DFT results

According to r2SCAN+U, calcite-type BCrO3 (absolute temperature 300 K) has a cutoff frequency for 50% of the phonon heat transport in 100 nm grains of 187 1/cm and a cutoff frequency for 90% of the phonon heat transport in 100 nm grains of 328 1/cm.

According to r2SCAN+U, F3OW (space group P212121, #19) (absolute temperature 300 K) has a cutoff frequency for 50% of the phonon heat transport in 100 nm grains of 46 1/cm and a cutoff frequency for 90% of the phonon heat transport in 100 nm grains of 364 1/cm.

According to r2SCAN+U, O8V3Zn2 (space group P1, #1) (absolute temperature 300 K) has a cutoff frequency for 50% of the phonon heat transport in 100 nm grains of 70 1/cm and a cutoff frequency for 90% of the phonon heat transport in 100 nm grains of 194 1/cm.

At the DFT (r2SCAN) level, Cr3RbS5 (space group C2/m, #12) (absolute temperature 300 K) shows a cutoff frequency for 50% of the phonon heat transport in 100 nm grains of 107 1/cm and a cutoff frequency for 90% of the phonon heat transport in 100 nm grains of 198 1/cm.

According to DFT (r2SCAN), CrKSe2 (space group R-3m, #166) (absolute temperature 300 K) has a cutoff frequency for 50% of the phonon heat transport in 100 nm grains of 93 1/cm and a cutoff frequency for 90% of the phonon heat transport in 100 nm grains of 149 1/cm.

At the DFT (r2SCAN) level, AsIrTe (space group P213, #198) (absolute temperature 300 K) shows a cutoff frequency for 50% of the phonon heat transport in 100 nm grains of 83 1/cm and a cutoff frequency for 90% of the phonon heat transport in 100 nm grains of 141 1/cm.

At the DFT (r2SCAN) level, zircon-type CrEuO4 (absolute temperature 300 K) shows a cutoff frequency for 50% of the phonon heat transport in 100 nm grains of 59 1/cm and a cutoff frequency for 90% of the phonon heat transport in 100 nm grains of 133 1/cm.

According to DFT (r2SCAN), monoclinic CaO6Sr2W (absolute temperature 600 K) has a cutoff frequency for 50% of the phonon heat transport in 100 nm grains of 62 1/cm and a cutoff frequency for 90% of the phonon heat transport in 100 nm grains of 262 1/cm.

At the DFT (r2SCAN) level, C6FLi3N6O6Sr2 (space group P63/m, #176) (absolute temperature 600 K) shows a cutoff frequency for 50% of the phonon heat transport in 100 nm grains of 73 1/cm and a cutoff frequency for 90% of the phonon heat transport in 100 nm grains of 377 1/cm.

At the DFT (r2SCAN) level, K3Ho(PO4)2 (space group P21/m) (at 300 K) shows a cutoff frequency for 50% of the phonon heat transport in 100 nm grains of 56 1/cm and a cutoff frequency for 90% of the phonon heat transport in 100 nm grains of 194 1/cm.

At the r2SCAN+U level, BiFeO4 (space group I41md, #109) (absolute temperature 300 K) shows a cutoff frequency for 50% of the phonon heat transport in 100 nm grains of 85 1/cm and a cutoff frequency for 90% of the phonon heat transport in 100 nm grains of 218 1/cm.

According to r2SCAN+rVV10, CdMg3Se4 (space group P-43m, #215) (absolute temperature 300 K) has a cutoff frequency for 50% of the phonon heat transport in 100 nm grains of 59 1/cm and a cutoff frequency for 90% of the phonon heat transport in 100 nm grains of 125 1/cm.

At the DFT (r2SCAN) level, Ca2NPZn (space group P21/m, #11) (absolute temperature 300 K) shows a cutoff frequency for 50% of the phonon heat transport in 100 nm grains of 87 1/cm and a cutoff frequency for 90% of the phonon heat transport in 100 nm grains of 207 1/cm.

According to DFT (r2SCAN), FeSe2 (space group Pa-3, #205) (absolute temperature 300 K) has a cutoff frequency for 50% of the phonon heat transport in 100 nm grains of 128 1/cm and a cutoff frequency for 90% of the phonon heat transport in 100 nm grains of 214 1/cm.

According to DFT (r2SCAN), RbSmO2 (space group R-3m) (at 300 K) has a cutoff frequency for 50% of the phonon heat transport in 100 nm grains of 91 1/cm and a cutoff frequency for 90% of the phonon heat transport in 100 nm grains of 178 1/cm.

At the DFT (r2SCAN) level, β-FeSi2 (absolute temperature 300 K) shows a cutoff frequency for 50% of the phonon heat transport in 100 nm grains of 169 1/cm and a cutoff frequency for 90% of the phonon heat transport in 100 nm grains of 326 1/cm.

At the DFT (r2SCAN) level, BaO3Zn2 (space group Immm, #71) (absolute temperature 300 K) shows a cutoff frequency for 50% of the phonon heat transport in 100 nm grains of 83 1/cm and a cutoff frequency for 90% of the phonon heat transport in 100 nm grains of 308 1/cm.

According to DFT (r2SCAN), AgCrSe4Sn (space group Imma, #74) (absolute temperature 600 K) has a cutoff frequency for 50% of the phonon heat transport in 100 nm grains of 36 1/cm and a cutoff frequency for 90% of the phonon heat transport in 100 nm grains of 116 1/cm.

According to r2SCAN+rVV10, Ba4I2SeTe (space group P2/m, #10) (absolute temperature 300 K) has a cutoff frequency for 50% of the phonon heat transport in 100 nm grains of 49 1/cm and a cutoff frequency for 90% of the phonon heat transport in 100 nm grains of 79 1/cm.

At the DFT (r2SCAN) level, CuGaS4Zn2 (space group I-42m, #121) (absolute temperature 600 K) shows a cutoff frequency for 50% of the phonon heat transport in 100 nm grains of 56 1/cm and a cutoff frequency for 90% of the phonon heat transport in 100 nm grains of 127 1/cm.

At the DFT (r2SCAN) level, MgGaON (space group Pca21) (at 600 K) shows a cutoff frequency for 50% of the phonon heat transport in 100 nm grains of 131 1/cm and a cutoff frequency for 90% of the phonon heat transport in 100 nm grains of 277 1/cm.

According to DFT (r2SCAN), MgAl2SiN4 (space group I-42m) (at 600 K) has a cutoff frequency for 50% of the phonon heat transport in 100 nm grains of 222 1/cm and a cutoff frequency for 90% of the phonon heat transport in 100 nm grains of 432 1/cm.

According to DFT (r2SCAN), Cd2Na4O10Si3 (space group C2/c, #15) (absolute temperature 300 K) has a cutoff frequency for 50% of the phonon heat transport in 100 nm grains of 58 1/cm and a cutoff frequency for 90% of the phonon heat transport in 100 nm grains of 189 1/cm.

At the DFT (r2SCAN) level, O10Te2V2Zn (space group P-1, #2) (absolute temperature 300 K) shows a cutoff frequency for 50% of the phonon heat transport in 100 nm grains of 72 1/cm and a cutoff frequency for 90% of the phonon heat transport in 100 nm grains of 393 1/cm.

At the DFT (r2SCAN) level, PdAlCrO6 (space group P42nm) (at 300 K) shows a cutoff frequency for 50% of the phonon heat transport in 100 nm grains of 140 1/cm and a cutoff frequency for 90% of the phonon heat transport in 100 nm grains of 299 1/cm.

According to DFT (r2SCAN), ErO6RhSr3 (space group R-3c, #167) (absolute temperature 600 K) has a cutoff frequency for 50% of the phonon heat transport in 100 nm grains of 76 1/cm and a cutoff frequency for 90% of the phonon heat transport in 100 nm grains of 202 1/cm.

At the DFT (r2SCAN) level, Lu2Si2O7 (space group P21/c) (at 300 K) shows a cutoff frequency for 50% of the phonon heat transport in 100 nm grains of 73 1/cm and a cutoff frequency for 90% of the phonon heat transport in 100 nm grains of 221 1/cm.

At the r2SCAN+U level, FeO6SbV (space group P42nm, #102) (absolute temperature 300 K) shows a cutoff frequency for 50% of the phonon heat transport in 100 nm grains of 117 1/cm and a cutoff frequency for 90% of the phonon heat transport in 100 nm grains of 285 1/cm.

At the r2SCAN+rVV10 level, In2Mg2S4Se (space group P-3m1, #164) (absolute temperature 300 K) shows a cutoff frequency for 50% of the phonon heat transport in 100 nm grains of 71 1/cm and a cutoff frequency for 90% of the phonon heat transport in 100 nm grains of 120 1/cm.

At the r2SCAN+rVV10 level, CrCu2S4 (space group I-42m, #121) (absolute temperature 300 K) shows a cutoff frequency for 50% of the phonon heat transport in 100 nm grains of 71 1/cm and a cutoff frequency for 90% of the phonon heat transport in 100 nm grains of 155 1/cm.

According to DFT (r2SCAN), Ti2O(PO4)2 (space group C2/m) (at 600 K) has a cutoff frequency for 50% of the phonon heat transport in 100 nm grains of 96 1/cm and a cutoff frequency for 90% of the phonon heat transport in 100 nm grains of 409 1/cm.

According to r2SCAN+U, FeScIn2O6 (space group R3) (at 600 K) has a cutoff frequency for 50% of the phonon heat transport in 100 nm grains of 84 1/cm and a cutoff frequency for 90% of the phonon heat transport in 100 nm grains of 224 1/cm.